DFT results

DFT (r2SCAN) gives monoclinic VLi₄O₄F (space group Cc) a unit cell volume (Z = 4) of 442.0 Å³ and a volume per atom of 11.05 Å³.

PET-OMAD-S (machine-learned potential) predicts that Ca2PN3 (space group Cmce) has a unit cell volume of 593.4 Å³ and a number of formula units Z of 8.

DFT (r2SCAN) predicts that Ba2CuO3 (space group Immm) has a volume of the conventional unit cell (Z = 2) of 204.4 Å³.

DFT (r2SCAN) predicts that monoclinic Ni₃Te₄ (space group C2/m) has a volume of the conventional unit cell (Z = 2) of 285.3 Å³.

r2SCAN+D4 gives w-BN (space group P63mc) a volume of the conventional unit cell of 23.44 Å³ and a number of formula units Z of 2.

PBE+D3(BJ) gives triclinic Sb₃As₅O₁₂ (space group P1) a cell volume V of 329.5 Å³, a number of formula units Z of 1 and a volume per atom of 16.48 Å³.

r2SCAN+U+rVV10 predicts that triclinic Al₂CuSi₄O₁₂ (space group P-1) has a unit-cell volume (Z = 1) of 210.0 Å³.

SevenNet-0 (machine-learned potential) predicts that cubic TiHfSr₂O₆ (space group Fm-3m) has a unit-cell volume of 527.4 Å³ and a number of formula units Z of 4.

DFT (r2SCAN) gives rhombohedral Sc₈C₃NS₃ (space group R-3m) a conventional cell volume (hexagonal axes) of 702.9 Å³ and a number of formula units Z of 3.

DFT (LDA) gives triclinic SnHfGeSiO₈ (space group P-1) a volume of the conventional unit cell (Z = 1) of 122.5 Å³ and a volume per atom of 10.21 Å³.

r2SCAN+U gives hexagonal VMnCs₂F₆ (space group P-6m2) a unit cell volume of 341.8 Å³ and a number of formula units Z of 2.

DFT (PBEsol) gives In2Al3Sb5 (space group Imm2) a unit-cell volume (20 atoms) of 623.9 Å³ and a volume per atom of 31.20 Å³.